Simulation summary

HSE06 with spin–orbit coupling gives SnAgSeF in P4/nmm a S_undoped(900 K) with DOS scattering of -232 μV K⁻¹.
r2SCAN with spin–orbit coupling predicts that SnRhSbO6 in P42nm (remark: The undoped crystal's own electrons and holes change the coefficient by 10 μV/K or more up to 10¹⁸ per cm³ at 900 K, and the second set's often at heavier doping and lower temperature too. Those values hang on the gap, and on giving electrons and holes the same relaxation time. r2SCAN usually makes a gap too narrow. HSE06 gives these bands a gap of 2.65 eV; The holes are so heavy that they may hop rather than move in bands, which the calculation assumes) has a S_undoped(900 K) with DOS scattering of -697 μV K⁻¹.
r2SCAN with spin–orbit coupling predicts that CdLuCsTe3 in Cmcm has a S_undoped(900 K) with DOS scattering of 134 μV K⁻¹.
HSE06 with spin–orbit coupling gives MoAl3 in C2/m a S_undoped(300 K) with DOS scattering of -184 μV K⁻¹, a S_undoped(600 K) with DOS scattering of -135 μV K⁻¹ and a S_undoped(900 K) with DOS scattering of -109 μV K⁻¹.
HSE06 with spin–orbit coupling predicts that ZrCuSiP in P4/nmm has a S_undoped(900 K) with DOS scattering of 10 μV K⁻¹.
HSE06 with spin–orbit coupling gives CuHg2InS4 in Pmn21 a S_undoped(600 K) with DOS scattering of -581 μV K⁻¹ and a S_undoped(900 K) with DOS scattering of -372 μV K⁻¹.
HSE06 with spin–orbit coupling predicts that WRh2O6 in P42/mnm has a S_undoped(900 K) with DOS scattering of -660 μV K⁻¹.
HSE06 with spin–orbit coupling gives Hf3N4 in C2/m a S_undoped(900 K) with DOS scattering of -752 μV K⁻¹.
r2SCAN with spin–orbit coupling gives AuPb2I7 in P-1 (remark: The undoped crystal's own electrons and holes change the coefficient by 10 μV/K or more up to 10¹⁸ per cm³ at 600 K and up to 10¹⁹ at 900 K, and the second set's often at heavier doping and lower temperature too. Those values, of which some even have their sign reversed, hang on the gap, and on giving electrons and holes the same relaxation time. r2SCAN usually makes a gap too narrow. HSE06 gives these bands a gap of 1.29 eV) a S_undoped(600 K) with DOS scattering of -493 μV K⁻¹ and a S_undoped(900 K) with DOS scattering of -395 μV K⁻¹.
r2SCAN with spin–orbit coupling predicts that Pt2Ge3 in Pnma (remark: The undoped crystal's own electrons and holes change the coefficient by 10 μV/K or more up to 10²¹ per cm³ at 300 K, up to 10²¹ at 600 K and up to 10²¹ at 900 K, and the second set's often at heavier doping and lower temperature too. Those values, of which some even have their sign reversed, hang on the overlap, and on giving electrons and holes the same relaxation time) has a S_undoped(300 K) with DOS scattering of -11 μV K⁻¹, a S_undoped(600 K) with DOS scattering of -15 μV K⁻¹ and a S_undoped(900 K) with DOS scattering of -18 μV K⁻¹.
r2SCAN with spin–orbit coupling predicts that TiCu4Se4 in I-42m (remark: The undoped crystal's own electrons and holes change the coefficient by 10 μV/K or more up to 10¹⁸ per cm³ at 900 K, and the second set's often at heavier doping and lower temperature too. Those values hang on the gap, and on giving electrons and holes the same relaxation time. r2SCAN usually makes a gap too narrow. HSE06 gives these bands a gap of 2.05 eV) has a S_undoped(900 K) with DOS scattering of -219 μV K⁻¹.
r2SCAN with spin–orbit coupling predicts that FeSe2 in Pa-3 (remark: The undoped crystal's own electrons and holes change the coefficient by 10 μV/K or more up to 10¹⁸ per cm³ at 300 K, up to 10²⁰ at 600 K and up to 10²¹ at 900 K, and the second set's often at heavier doping and lower temperature too. Those values, of which some even have their sign reversed, hang on the gap, and on giving electrons and holes the same relaxation time. r2SCAN usually makes a gap too narrow. HSE06 gives these bands a gap of 1.55 eV; The holes are so heavy that they may hop rather than move in bands, which the calculation assumes) has a S_undoped(300 K) with DOS scattering of -648 μV K⁻¹, a S_undoped(600 K) with DOS scattering of -273 μV K⁻¹ and a S_undoped(900 K) with DOS scattering of -164 μV K⁻¹.